Simulation summary

1. rhombohedral N1 S3 Se4 Y8 [R-3m]: DFT (r2SCAN) per-atom electron population of the occupied S(3p) states 4.6, centroid of the occupied S 3p PDOS (EF = 0) -5.70 eV
2. monoclinic Ca8 Pt1 Zn2 [C2/m]: DFT (r2SCAN) average QTAIM charge of Ca 1.14 e, average QTAIM charge of Pt -3.51 e, average QTAIM charge of Zn -2.80 e
3. tetragonal Al3 Sc12 Y1 [P4/mmm]: DFT (r2SCAN) magnetization 0.098 T, spin polarization at the Fermi level 13 %
4. monoclinic Co1 Ir1 O6 Yb2 [C2/m]: r2SCAN+U N(EF) with SOC 0.75 per eV per atom
5. rhombohedral ordered LiMg0.5Zn0.5H3 [R3]: MACE-MPA-0 (machine-learned potential) Debye temperature derived from elastic moduli 477.5 K
6. monoclinic As1 P1 Si1 Zn1 [Cc], (010) facet: DFT (r2SCAN) γ_surf 0.86 J/m²
7. tetragonal BeSe (beryllium selenide) [P42/mnm]: r2SCAN0 calculated direct band gap 5.295 eV; vs measured: BeSe (zincblende, F-43m): smallest direct gap = 5.5 eV (direct gap at zone centre)
8. hexagonal In2 Nb3 S2 Se4 [P-6m2]: r2SCAN+rVV10 layer thickness between outermost atomic planes 19.73 Å, monolayer strain on release from the crystal 0.0 %, interlayer spacing in the crystal 23.38 Å, distance of closest approach between atoms of different layers 3.64 Å